Simulation summary

| Compound | Space group | System | experiment | Functional | Remark | Result |
|---|---|---|---|---|---|---|
| CaHfRu₆B₄ | Pmmm, orthorhombic | - | - | r²SCAN | - | calculated band gap 0.00 eV |
| La₂GeI₂ | P3̄m1, trigonal | - | - | r2SCAN and r2SCAN+rVV10 | - | static dielectric constant 25.7 |
| α-germanium | - | defect pair of substitutional Bi and substitutional In (Bi_Ge–In_Ge) | - | HSE06 | - | binding energy (positive if they attract) (Fermi level at the valence band's top) 0.41 eV; binding energy (positive if they attract) (Fermi level at mid-gap) 0.41 eV; binding energy (positive if they attract) (Fermi level at the conduction band's bottom) 0.41 eV; binding energy (positive if they attract) (between neutral defects) 1.16 eV |
| SrSn₄SeS₄ | Imm2, orthorhombic | - | - | HSE06 | doubtful: it includes the strain energy of another functional's geometry | energy of mixing from SrSn4Se5 and SrSn4S5 in the Immm structure -2.428 meV/atom |
| ScRuPdAl | F4̄3m, cubic | - | - | r²SCAN | - | unscreened plasma energy of free electrons 2.77 eV; sunlight absorbed by an opaque piece 44 %; daylight through a 10 nm film 32 %; mean interband ε2 from 800 to 2500 nm 49 |
| WTiMo₂S₈ | Imm2, orthorhombic | +1.6% axial strain in the [001] direction | - | r2SCAN+D3(BJ) | - | density of states within about 0.4 eV of the Fermi level 0.251 states/eV per atom; energy relative to the unstrained cell 2.734 meV/atom; uniaxial stress, positive in tension 3.165 GPa |
| monoclinic lead(II) selenate | - | - | refractive index 1.96 (at 589 nm, least principal value) | HSE06 | - | electronic permittivity 3.63; refractive index 1.91; birefringence 0.063; reflectance below the gap 0.097; electronic polarisability 10.1 Å³ per formula unit |
| La4Pt2Ag5 | P2/m | - | - | r²SCAN | - | electrons per atom (filled shells, La 5d) 2.2; band centre from the Fermi level (filled shells, La 5d) -2.46 eV; electrons per atom (filled shells, La 4f) 0.2; band centre from the Fermi level (filled shells, La 4f) -2.51 eV; electrons per atom (filled shells, Pt 5d) 8.9; band centre from the Fermi level (filled shells, Pt 5d) -3.59 eV |
| HgZn₄Se₂Te₃ | R3m, rhombohedral | - | - | HSE06 | - | calculated band gap 0.64 eV |
| HgBeSe₂ | I4̄2d, tetragonal | - | - | evGW0 | - | calculated band gap 2.23 eV |
| Hf3NbC4 | Cmmm | - | - | r²SCAN | - | resistivity times mean free path along worst axis 14.9 ×10⁻¹⁶ Ω m² |
| SrMgPdCu | R3m, rhombohedral | - | - | r²SCAN | - | states at the Fermi level per eV per atom of its element (Sr 4d) 0.50; states at the Fermi level per eV per atom of its element (Pd 4d) 0.13; states at the Fermi level per eV per atom of its element (Cu 3d) 0.057 |
| Pd₄InSn | C2/m, monoclinic | - | - | r²SCAN | - | volume 16.6 Å³ per atom |
| C14 TiZn₂ | P6₃/mmc, hexagonal | - | - | r²SCAN | - | net magnetic moment 0.46 μB per atom |
| CuNb2Te4 | Pm | - | - | r²SCAN | - | interband ε2 (3 eV) 12; interband ε2 (5 eV) 11 |
| monolayer HfS₂ stacked on monolayer W₀.₇₅Mo₀.₂₅S₂ | - | - | - | r2SCAN+rVV10 with HSE06 band edges | - | electron barrier from the lower sheet into the upper -0.931 eV |